{"formula": "Cr2AlC MAX phase", "sg": "P63/mmc, no. 194", "case": "double counting: fixed, bands: pbesol, kelvin: 600", "xc": "PBEsol+DMFT at 600 K with a fixed double counting, paramagnetic", "paramagnet's gap by DMFT [eV]": 0.0, "mass enhancement by DMFT": 1.38, "electronic heat capacity coefficient γ by DMFT, per formula unit [mJ/(mol K²)]": 9.2, "paramagnet's largest lasting local moment along one axis by DMFT [μB]": 0.35, "largest instantaneous local moment along one axis by DMFT [μB]": 1.934, "measured": "Cr2AlC (MAX phase, P63/mmc): band gap = 0 eV (a metal, no gap), Sommerfeld coefficient = 16.2 mJ/(mol K²) (low-temperature heat capacity)"}
{"formula": "MgRuCoSi", "sg": "F-43m, no. 216", "xc": "PBEsol+DMFT", "electronic heat capacity coefficient γ [mJ/(mol K²)]": 4.040}
{"formula": "Hf4Zr3In", "sg": "Immm", "xc": "r2SCAN", "energy above hull [meV/atom]": 48, "cohesive energy [eV/atom]": 5.72, "states at Fermi level [per eV per atom]": 0.98, "unenhanced Sommerfeld coefficient [mJ/(mol K²)]": 18.48, "density [g/cm³]": 10.17, "formation energy with spin-orbit coupling [eV/atom]": -0.104}
{"formula": "Cu3Ge", "sg": "P63/mmc, no. 194", "xc": "r2SCAN", "energy above hull [meV/atom]": 19, "cohesive energy [eV/atom]": 3.87, "states at Fermi level [per eV per atom]": 0.25, "unenhanced Sommerfeld coefficient [mJ/(mol K²)]": 2.40, "density [g/cm³]": 8.83}